Ca5Ga6 (Cmmm) by r2SCAN → R(450 nm) 43 %, R(550 nm) 48 %, R(633 nm) 54 %, R(650 nm) 55 %
Sr2AuZn4Al3 (P-4m2) by r2SCAN → R(450 nm) 52 %, R(550 nm) 65 %, R(633 nm) 65 %, R(650 nm) 65 %
CaNi2Ga2 (P4/nmm) by r2SCAN → R(450 nm) 54 %, R(550 nm) 63 %, R(633 nm) 66 %, R(650 nm) 66 %
V4W3Ru2 (P-3m1) by r2SCAN → R(450 nm) 61 %, R(550 nm) 62 %, R(633 nm) 60 %, R(650 nm) 59 %
HfMo2Be9 (R-3m) by r2SCAN → R(450 nm) 56 %, R(550 nm) 58 %, R(633 nm) 60 %, R(650 nm) 60 %
Ni3Sn2As2 (R-3m) by r2SCAN → R(450 nm) 52 %, R(550 nm) 58 %, R(633 nm) 57 %, R(650 nm) 56 %
Sr2ScIr4Ge3 (P-4m2) by r2SCAN → R(450 nm) 45 %, R(550 nm) 42 %, R(633 nm) 46 %, R(650 nm) 46 %
La2Cu4ZnSi3 (P-4m2) by r2SCAN → R(450 nm) 47 %, R(550 nm) 44 %, R(633 nm) 47 %, R(650 nm) 48 %
Co2Pd3 (R-3m) by r2SCAN → R(450 nm) 63 %, R(550 nm) 70 %, R(633 nm) 73 %, R(650 nm) 73 %
LaYRh2Ge4 (Immm) by r2SCAN → R(450 nm) 45 %, R(550 nm) 45 %, R(633 nm) 44 %, R(650 nm) 45 %
Sc3Zn3Ga2 (Cmcm) by r2SCAN → R(450 nm) 44 %, R(550 nm) 50 %, R(633 nm) 56 %, R(650 nm) 57 %
Ba2SrZn6 (P6/mmm) by r2SCAN → R(450 nm) 47 %, R(550 nm) 66 %, R(633 nm) 67 %, R(650 nm) 68 %